r²SCAN+rVV10 run on Ni2InTe3 in P-3m1 finished: L* = 81, CIELAB a* = -2, b* = 7, C* (CIELAB color) = 8
r2SCAN run on S₃SiY₄ in No. 221 finished: electric field gradient Vzz at Si = 0.00 ×10²¹ V/m², electric field gradient Vzz at S = 1.44 ×10²¹ V/m², electric field gradient asymmetry η at the sulfur nucleus = 0.00, magnitude of the S quadrupole coupling constant = 2.42 MHz, frequency of the uppermost S NQR line = 1.21 MHz